Simulation summary

According to r²SCAN, Li₂CdRuF₈ (space group Cmmm) has an electron density of states mass of 29 m_e, an effective density of conduction states at 300 K of 4e+21 per cm³, a distance to the next conduction band of its spin of 0.09 eV, a hole density of states mass of 27 m_e, an effective density of valence states at 300 K of 3.5e+21 per cm³ and a distance to the next valence band of its spin of 0.68 eV. According to PET-OMat-S (machine-learned potential), Mg4TeSe3 (space group Pm-3m) (+1% biaxial strain in the (111) plane) has a volume of 23 Å³ per atom. At the r²SCAN level, Mg2In2BrCl5 (space group I4/mmm) shows a density of 3.500 g/cm³, a mean distance to the nearest neighbour of 2.705 Å, a lattice constant a of 7.004 Å, a lattice constant c of 10.35 Å, a mean distance from Cl to its 2 nearest neighbours of 2.484 Å and a mean distance from Br to its 2 nearest neighbours of 2.670 Å. According to r2SCAN+rVV10, GeSb₄S₇ (space group P3̄m1) (remark: has imaginary modes; without LO-TO splitting) has a top optical phonon of 293 cm⁻¹. According to r2SCAN shifted to the HSE06 gap+SOC, Ag₂PbSnBr₆ (space group R3̄) has a refractive index at long wavelengths of 2.33, an electronic permittivity of 5.44, a refractive index at 589 nm of 2.60, a birefringence at long wavelengths of 0.044, a birefringence at 589 nm of 0.052 and an onset of direct absorption at 1 per μm of 2.27 eV. According to an index that was given by hand, AgCuAl2Se4 (space group I-42m) (gap: HSE06, wavelength: 1310, height: 262) (remark: with an index that was given by hand) has a least pitch of two waveguides at 1310 nm of 1343 nm and a highest principal refractive index at 1310 nm of 2.57. According to r²SCAN, LaCrS₃ (space group Pnma) has a vibrational free energy (50 K) of 39 meV/atom, a vibrational free energy (100 K) of 37 meV/atom, a vibrational free energy (200 K) of 23 meV/atom, a vibrational free energy (298 K) of -1 meV/atom, a vibrational free energy (600 K) of -117 meV/atom and a vibrational free energy (1000 K) of -329 meV/atom. According to r²SCAN, SrMgSn(PO4)2 (space group P-1) has a shear modulus of 23.2 GPa, a Young's modulus of 57.3 GPa, a Poisson ratio of 0.23, a density of 3.67 g/cm³, a hydrostatic bulk modulus of 29.4 GPa and a universal anisotropy index of 2.0. At the r²SCAN level, Li₃Y₄AgSe₂S₆ (space group R3̄m) shows a volume of 21 Å³ per atom. According to r²SCAN, Y4Pt3Sn (space group Pmm2) has a states at Fermi level with spin-orbit coupling of 0.68 per eV per atom. According to r²SCAN, SrHfIr₂Al (space group I4̄m2) has a nearest neighbours (Hf–Ir) of 2.63 Å, a nearest neighbours (Ir–Al) of 2.63 Å and a nearest neighbours (Sr–Ir) of 3.29 Å. At the r2SCAN+U level, pseudobrookite-type cobalt dititanate shows a net moment of 0.0 μB per atom. According to r²SCAN, Sc₅Ru₄Pt (space group P4/mmm) has a states at the Fermi level per eV per atom of its element (Sc 3d) of 0.37, a states at the Fermi level per eV per atom of its element (Ru 4d) of 0.43 and a states at the Fermi level per eV per atom of its element (Pt 5d) of 0.14. At the r2SCAN with HSE06 band edges level, a N atom occupying an O lattice site (N_O) in ScVO₄ (scandium vanadate) (space group Cmcm) (site 8g at 0.24 0.98 0.25) shows a unpaired electrons (charge +1) of 2, a unpaired electrons (charge 0) of 1 and a unpaired electrons (charge -1) of 0.00. According to HSE06, Na₃HfV₂Se₆ (space group C2/m) has a calculated least direct gap of 1.29 eV and a calculated band gap with spin-orbit coupling of 1.23 eV. According to PET-MAD-S 1.6 (machine-learned potential), FrRbCuAgTe2 (space group C2/m) has a volume of 35 Å³ per atom. At the r²SCAN level, Cu2ZnSnTe3Se (space group P1) shows a net moment of 0.0 μB per atom. At the r²SCAN level, TiCoAl (space group I4mm) (-1.5% uniaxial strain along [001]) shows a resistivity at 300 K of 53 μΩ cm. At the r²SCAN level, Zr₂NiPdAg₂In₂ (space group P4̄m2) shows an absorption of a small sphere in water (400 to 700 nm) of 14 μm²/μm³ and an absorption of a small sphere in water (700 to 1350 nm) of 6.0 μm²/μm³. At the r2SCAN+rVV10 level, SiPOF₅ (space group P2₁/m) shows a density of 2.26 g/cm³, an energy above competing phases of 77 meV/atom and a cohesive energy of 4.80 eV/atom. According to r²SCAN, BaCaMgAsP (space group Cmc21) has a powder d of 18.8 pm/V, a largest d with pump and harmonic polarised alike of 42.1 pm/V and a Miller ratio of 0.060 pm/V. According to r2SCAN+rVV10, La₄PTe₃ (space group I4/mmm) has an interband ε2 (3 eV) of 3.9 and an interband ε2 (5 eV) of 8.1. At the r2SCAN+rVV10 level, Sc₄BiSb₂Te (space group P2/m) shows a states at the Fermi level per eV per atom of its element (Te 5p) of 0.052. At the r2SCAN+rVV10 shifted to the HSE06 gap level, C₁₄H₁₂O₃ (space group P1̄) shows an onset of direct absorption at 1 per μm of 3.93 eV, a calculated onset above band gap of 0.04 eV, an onset of direct absorption at 10 per μm of 4.22 eV, a direct absorption at 589 nm of 0.00 per μm and an efficiency of an ideal solar cell 0.5 μm thick by direct absorption of 0.1 %. According to r²SCAN, Hf₄ZrC₄ (space group I4/m) has a net moment of 0.0 μB per atom. According to TASK, Ca3TaN3 (space group Cmcm) has a calculated band gap of 1.3 eV. According to HSE06, Y on Ti's site next to Y on Ti's site in anatase TiO2 (space group I41/amd) (remark: the host may rearrange around Y_Ti–Y_Ti(+1); the host may rearrange around Y_Ti(+1)) has a binding energy (positive if they attract) (Y_Ti(0) + Y_Ti(+1) → Y_Ti–Y_Ti(+1)) of 0.24 eV. According to r2SCAN+U+rVV10, PbMn2Br6 (space group C2/m) has an energy of formation of -1.2 eV per atom. According to r2SCAN+rVV10, LaBi₂Cu₂O₄Te₂ (space group I4/mmm) has a quadrupole coupling size (Bi) of 219 MHz, a highest NQR line (Bi) of 36.5 MHz, a field gradient Vzz (Cu) of 0.80 ×10²¹ V/m², a field gradient's asymmetry (Cu) of 0.00, a quadrupole coupling size (Cu) of 4.23 MHz and a highest NQR line (Cu) of 2.12 MHz. According to r2SCAN+rVV10, a film of Zr₃Si(100) (P4₂/n) on Au(100) (Fm3̄m) has a work of separation of 3.65 J/m², a shortest distance across of 2.45 Å and a contact potential of -1.43 eV. According to HSE06, Nb₃V₃Pt₂ (space group R32) has a density of states within about 0.2 eV of the Fermi level of 0.998 states/eV per atom. According to r²SCAN, Y₂CdGe₂ (space group Cmmm) has a shear modulus of 44.7 GPa and a Young's modulus of 110 GPa.